First-principles data

GGA-PBEsol gives ZnAuAg3 (Cm) a volume of the unit cell of 161.8 Å³ and a number of atoms in the cell of 10.